Simulation summary

Within r2SCAN+rVV10, NaSnP [P6_3mc, #186] is found to have a calculated layer band gap of 1.18 eV and a calculated layer least direct gap of 1.39 eV.
NpGeBr6 [C2/m, #12] was studied in r2SCAN+rVV10, where its calculated layer band gap equals 1.22 eV, its calculated layer least direct gap equals 1.25 eV and its calculated layer band gap with spin-orbit coupling equals 1.18 eV.
Within HSE06, Sb2AsP [Cm, #8] is found to have a calculated layer band gap of 1.02 eV.